compound & space group & theory & plasma energy [eV] & vF,rms [×10⁵ m/s] & ρ0λ product [×10⁻¹⁶ Ω m²] & smallest principal plasma frequency [eV] & ωp,max [eV] & resistivity scaling figure of merit ρλ for the best axis [×10⁻¹⁶ Ω m²] \\
\hline
C2SSnZr4 & P-6m2, No. 187 & r²SCAN & 3.52 & 4.52 & 19.4 & 2.13 & 4.04 & 15.1 \\